Computed values

GFN1-xTB (tight binding) gives Nb1 S2 Se2 W1 in P3m1 a volume of the conventional unit cell of 105.4 Å³ and a number of atoms in the cell of 6.
r²SCAN predicts that Bi2 Ti1 in Fddd has a cell volume (48 atoms) of 1166 Å³.
PET-OMat-S (machine-learned potential) predicts that Al1 Ga1 O3 in Cm has a volume of the conventional unit cell (Z = 4) of 206.2 Å³.
PET-OMat-S (machine-learned potential) predicts that Ag2 Ga1 In1 Te4 in C2 has a unit cell volume of 534.0 Å³ and a number of formula units Z of 2.
r2SCAN+U predicts that Co1 Cs3 Nb1 O5 in P21/m has a unit-cell volume (Z = 2) of 491.2 Å³.
HSE06 gives S2 Se1 Zn3 in Immm a unit cell volume of 206.8 Å³, a number of atoms in the cell of 12 and a volume per atom of 17.23 Å³.
PET-OMAD-S (machine-learned potential) gives C1 Hf1 N1 Ti1 in P4/mmm a unit cell volume (Z = 1) of 42.97 Å³.
LDA gives CdZn3SeTe3 in Amm2 a unit-cell volume of 437.8 Å³, a number of formula units Z of 2 and a volume per atom of 27.36 Å³.